Simulation summary

Sr6CdZrB6O18 (space group R-3) | r²SCAN+U, scaled to measurement | Mn²⁺ emission energy (r2SCAN+U) 2.11 eV